First-principles data

crystal; symmetry; method; remark; result
ThSn2 intermetallic; Cmcm, no. 63; r²SCAN+rVV10; -; volume of the unit cell (Z = 4) 338.3 Å³
MgBe3O4 (magnesium beryllium oxide); Cm, no. 8; SevenNet-l3i5 (machine-learned potential); -; "unit cell volume 131.4 Å³; number of atoms in the cell 16"
RuCoAl intermetallic; Cmcm, no. 63; PET-OMat-S (machine-learned potential); -; unit-cell volume (12 atoms) 156.2 Å³
Ti2SeS2; P21; r²SCAN+rVV10; -; cell volume V (Z = 4) 363.6 Å³
Bi4P (bismuth phosphide); I4/mmm, no. 139; MACE-MPA-0 (machine-learned potential); -; "cell volume 286.4 Å³; number of formula units Z 2"
BeZnGe2As4; I-4, no. 82; r2SCAN; -; unit cell volume (Z = 2) 338.7 Å³
SrLa2Se4 (strontium lanthanum selenide); Cmcm, no. 63; r²SCAN+rVV10; -; volume of the unit cell (28 atoms) 873.3 Å³
BePO3F; P31c, no. 159; HSE06; -; "unit cell volume (12 atoms) 203.9 Å³; volume per atom 16.99 Å³"
SnO2 (tin(IV) oxide); P-3m1, no. 164; r2SCAN; -; "volume of the conventional unit cell 41.91 Å³; number of atoms in the cell 3"
RuZn6 intermetallic; Fm-3m, no. 225; r2SCAN; -; "cell volume (28 atoms) 416.6 Å³; volume per atom 14.88 Å³"
TaMo5N6 (tantalum molybdenum nitride); P-6m2, no. 187; vdW-DF-cx; -; "conventional cell volume (12 atoms) 122.2 Å³; volume per atom 10.18 Å³"
La2YCd intermetallic; P4/mmm, no. 123; HSE12+SOC; -; unit-cell volume (4 atoms) 129.4 Å³
Cu5FeRh6O13 (copper iron rhodium oxide); Pmn2_1, no. 31; r²SCAN+U; -; "unit cell volume 586.0 Å³; number of formula units Z 2; volume per atom 11.72 Å³"
Cd4N; Pm-3m; PBEsol; -; unit cell volume (5 atoms) 95.89 Å³
ScTiN2 (scandium titanium nitride); C2/m, no. 12; r2SCAN; -; "unit cell volume 165.0 Å³; number of formula units Z 4; volume per atom 10.31 Å³"
AgInTe2; P-4m2; revTPSS; -; "unit cell volume 135.1 Å³; number of formula units Z 1"
NbRh2Al3 intermetallic; P4/mmm, no. 123; PBEsol; -; "volume of the conventional unit cell 85.28 Å³; number of atoms in the cell 6"
ZrSn2Se6 (zirconium tin selenide); P-31m, no. 162; rVV10; doubtful: it relaxed to a cell whose proportions differ from the given one's by over 8%; volume of the unit cell (9 atoms) 243.1 Å³
WTaSe2Te2; P3m1; PBE+D3(BJ); -; "unit cell volume 135.8 Å³; number of formula units Z 1"
α-quartz silicon(IV) oxide; P3_221, no. 154; MACE-MPA-0+D3(BJ) (machine-learned potential); -; "cell volume V 113.8 Å³; number of atoms in the cell 9"
MgRh2Ir2Be2; I4/mmm; r2SCAN; -; unit cell volume (14 atoms) 172.8 Å³
CaGaP (calcium gallium phosphide); Pnma, no. 62; r²SCANh; -; unit cell volume (Z = 4) 260.4 Å³
NaMgIr4 intermetallic; F-43m, no. 216; r2SCAN; -; "unit-cell volume 397.7 Å³; number of formula units Z 4; volume per atom 16.57 Å³"
MgTaNi2 intermetallic; P4/mmm, no. 123; r2SCAN; -; "volume of the conventional unit cell 59.20 Å³; number of atoms in the cell 4; volume per atom 14.80 Å³"